Calculated properties

At the r2SCAN meta-GGA level, Ru(TeO3)2 (P21/c) shows a volume per atom of 16.3 A^3/atom.
At the r2SCAN meta-GGA level, SrPd2Zn9 (I41/amd) shows an average Bader volume of Sr of 18.6 Å³, an average Bader volume of Pd of 19.4 Å³ and an average Bader volume of Zn of 15.3 Å³.
According to r2SCAN meta-GGA, La3Mg2Zn (P4/mmm) has a bandwidth of hyperbolic dispersion of 0.00 eV and a mean imaginary dielectric constant ε₂ due to interband transitions at wavelengths of 800 to 2500 nm of 36.
At the PET-OMat-S (machine-learned potential) level, TaNi (P4/mmm) shows a volume per atom of 14.3 A^3/atom.
At the r2SCAN meta-GGA level, MgPt5As (P4/mmm) shows a ħω_p,a of 4.4 eV and an ωp (E ∥ c) of 4.3 eV.
At the r2SCAN meta-GGA level, N on Te's site next to P on Te's site in ZnTe (F-43m) (remark: the host may rearrange around N_Te–P_Te(+2)) shows a transition level ε(2+/2-) measured from the VBM of 0.08 eV.
According to r²SCAN's bands fitted to HSE06's (with spin-orbit coupling), ordered Mg0.25Zn0.75Sb (Pc) (temperature: 600, bands: hse06, carriers: holes, doping: 19) has a SOC-included HSE06 gap of the input bands of 0.70 eV.
At the r²SCAN shifted to the HSE06 gap level, CuZn2WO6 (P21/c) shows a refractive index (589 nm, 42° from c) of 2.26, a refractive index nb at 589 nm of 2.42 and an index of refraction at 11° to the a-axis for a wavelength of 589 nm of 2.49.
According to r2SCAN meta-GGA, MgZn3S4 (I4/mmm) has a B0 of 92 GPa.
According to HSE06 hybrid DFT, a NbMoN(100) slab (P4/nmm) (thickness t = 7.7 Å) has a computed bandgap energy of 0.00 eV.
At the DFT-LDA level, CuSi2 (Fm-3m) shows a lowest optical phonon frequency at Γ (imaginary shown as negative) of 234.4 1/cm.
At the r²SCAN with HSE06 band edges level, Cu_{i} in Sr4Cu2O7 (P21/c) (remark: further charges may be stable) shows a transition level ε(3+/+) measured from the VBM of 0.22 eV and a transition level ε(3+/+) measured down from the CBM of 1.95 eV.
According to r2SCAN meta-GGA, ZrAgB (Cmcm) has an electric field gradient Vzz at Zr of 3.06 ×10²¹ V/m², a ηQ(Zr) of 0.62, a Zr quadrupolar coupling constant CQ (absolute value) of 13.0 MHz, a max. NQR freq. (Zr) of 3.67 MHz, an electric field gradient Vzz at Ag of -0.65 ×10²¹ V/m² and a ηQ(Ag) of 0.95.
At the Stillinger-Weber (force field) level, ZnHg3S4 (Amm2) shows a lowest optical phonon frequency at Γ (imaginary shown as negative) of 53.56 1/cm.
At the r2SCAN meta-GGA level, MgSeO3 (magnesium selenite) (Pnma) (at T = 600 K) shows a median phonon mean free path for heat conduction of 10 nm, a median vg of heat-carrying phonons of 3.2 km/s and a median lifetime of heat-carrying phonons of 2.8 ps.
At the r2SCAN meta-GGA level, Sc4GeTe3 (Cmmm) shows a stiffness coefficient c44 of 32.6 GPa, a stiffness coefficient c55 of 65.5 GPa and a stiffness coefficient c66 of 32.3 GPa.
According to PET-OMat-S (machine-learned potential), LaY3GePTe2 (Pm) has a polycrystalline transverse sound velocity of 2.565 km/s and a Debye temperature from elastic constants of 279.3 K.
At the r2SCAN meta-GGA level, BaZn2Si2O7 (Cmcm) shows a stiffness coefficient c44 of 29.0 GPa, a stiffness coefficient c55 of 53.9 GPa and a stiffness coefficient c66 of 27.9 GPa.
According to r²SCAN+rVV10, CsSmSiS4 (P212121) (at T = 300 K) has a frequency at 50% cumulative lattice thermal conductivity of 35 1/cm and a frequency at 90% cumulative lattice thermal conductivity of 121 1/cm.
According to r2SCAN meta-GGA, RuTe2 (Pa-3) (at 300 K) has a frequency at 50% cumulative lattice thermal conductivity of 77 1/cm and a frequency at 90% cumulative lattice thermal conductivity of 157 1/cm.
At the r²SCAN+rVV10 level, Cs4NpBr7 (C2/m) shows a volume per atom of 43.5 A^3/atom.
At the r2SCAN meta-GGA level, HfTi2Te (Pnma) shows a computed bandgap energy of 0.00 eV.
At the r2SCAN meta-GGA level, Ni9Ga2Ge (P4/mmm) shows a stiffness coefficient c11 of 297 GPa, a stiffness coefficient c12 of 162 GPa, a stiffness coefficient c13 of 162 GPa, a stiffness coefficient c33 of 296 GPa, a stiffness coefficient c44 of 130 GPa and a stiffness coefficient c66 of 131 GPa.
At the r2SCAN meta-GGA level, Fe4Rh3 (I4/mmm) shows a bandwidth of hyperbolic dispersion of 0.00 eV and a mean imaginary dielectric constant ε₂ due to interband transitions at wavelengths of 800 to 2500 nm of 40.
At the r2SCAN meta-GGA level, an Au5Ag6Cu(001) slab (Immm) (thickness t = 6.0 Å) shows a surface energy σ of 1.03 J m⁻².
According to r²SCAN+rVV10, a magnesium iodide (0001) (P-3m1)/lanthanum oxide (01-11) (P-3m1) junction has a work of separation (WoS) of 0.28 J m⁻², a smallest cross-interface atomic separation of 3.32 Å and an interfacial dipole of -0.07 eV.
At the vdW-DF-cx level, lorandite (TlAsS2) shows a computed minimum vertical gap between the valence and conduction bands of 1.50 eV. As measured, TlAsS2 (P21/c) has a band gap of 1.8 eV (lorandite).
According to r²SCAN+U, V4O5F7 (P1) has a heat of formation of -2.75 eV per atom.
At the r2SCAN meta-GGA level, ZrMo2O8 (Pmn21) shows a Mo–O nearest-neighbor distance of 1.69 Å and a Zr–O nearest-neighbor distance of 2.05 Å.
According to r2SCAN meta-GGA, BaFe4B4 (P42/n) has a DOS at EF of 0.24 per eV per atom.
According to PET-OMat-S (machine-learned potential), ScZrRuPt (F-43m) (+2% biaxial strain in the (001) plane, other dimensions held) has a lowest optical phonon frequency at Γ (imaginary shown as negative) of 87.66 1/cm.
At the r²SCAN+rVV10 level, amorphous 70TeO2·19WO3·7Na2O·4Nb2O5 (remark: a learned potential made the glass) shows a volumetric mass density of 5.59 g cm⁻³.